Calculated properties

compound; symmetry; case; theory; remark; result
B1 MgO; -; nitrogen at the oxygen position; PBE0; -; "transition level above valence band (+3/+1) 0.66 eV; transition level above valence band (+1/0) 1.45 eV; transition level above valence band (0/-1) 2.84 eV"
ordered Hf0.5Zr0.5O2; P21; aluminum at the zirconium position; HSE; -; "transition level above valence band (+1/-1) 1.33 eV; transition level below conduction band (+1/-1) 4.41 eV"
pabstite (BaSnSi3O9); -; silicon vacancy defect; HSE; further charges may be stable; "transition level above valence band (+2/0) 1.81 eV; transition level below conduction band (+2/0) 3.99 eV; transition level above valence band (0/-1) 2.30 eV; transition level below conduction band (0/-1) 3.50 eV; transition level above valence band (-1/-2) 3.19 eV; transition level below conduction band (-1/-2) 2.61 eV"
c-In2O3; -; complex of zinc at the indium position and aluminum at the indium position; r²SCAN; -; transition level above valence band (0/-1) 0.55 eV
Ca2PtSnO6; P21/c; Sn vacancy; r2SCAN with HSE06 band edges; -; "transition level above valence band (-3/-4) 1.75 eV; transition level below conduction band (-3/-4) 1.00 eV"
CaAlO(BO3); Ccc2; aluminum on the boron site; r2SCAN with HSE06 band edges; -; "transition level above valence band (+1/0) 1.50 eV; transition level below conduction band (+1/0) 5.08 eV; transition level above valence band (0/-1) 6.29 eV; transition level below conduction band (0/-1) 0.30 eV"
TiO2-II; -; native oxygen interstitial; HSE; -; "transition level above valence band (+2/0) 1.35 eV; transition level below conduction band (+2/0) 2.84 eV; transition level above valence band (0/-2) 2.63 eV; transition level below conduction band (0/-2) 1.56 eV"
non-crystalline O66.67Si33.33; -; tantalum at the silicon position, mean over sites; r²SCAN; "the same calculation in HSE06 failed its lab check; a learned potential made the glass"; "transition level above valence band (+1/0) 3.78 eV; transition level above valence band (0/-1) 5.15 eV"
bixbyite Sc2O3; -; complex of silicon at the scandium position and silicon at the scandium position; PBE0; the host may rearrange around Si_Sc–Si_Sc(+4); transition level above valence band (+4/+3) 0.81 eV
monoclinic HfO2; -; complex of zirconium at the hafnium position and lanthanum at the hafnium position; r²SCAN; -; transition level above valence band (0/-1) 0.15 eV
θ-Al2O3; -; complex of hydrogen in an interstitial position and silicon at the aluminum position; HSE; at or just beyond a band edge in HSE06; "transition level above valence band (0/-2) 6.72 eV; transition level below conduction band (0/-2) -0.16 eV"
GeAt4O12; P-1; native astatine interstitial; HSE; -; "transition level above valence band (+5/+4) 0.92 eV; transition level below conduction band (+5/+4) 2.38 eV"
Ba2GeTe2Se2; P21/m; iron at the germanium position; r2SCAN+rVV10 with HSE06 band edges; -; "transition level above valence band (0/-1) 0.56 eV; transition level below conduction band (0/-1) 0.99 eV"
CuBS2; I-42d; boron vacancy defect; r2SCAN with HSE06 band edges; -; "transition level above valence band (+1/0) 0.28 eV; transition level below conduction band (+1/0) 2.49 eV; transition level above valence band (-2/-3) 1.03 eV; transition level below conduction band (-2/-3) 1.73 eV"
tetragonal AgGaS2; -; nitrogen at the sulfur position; r2SCAN with HSE06 band edges; -; "transition level above valence band (0/-1) 0.71 eV; transition level below conduction band (0/-1) 1.54 eV"
AcCl3; P63/m; strontium at the actinium position; r2SCAN+rVV10 with HSE06 band edges; further charges may be stable; "transition level above valence band (0/-1) 1.41 eV; transition level below conduction band (0/-1) 4.96 eV"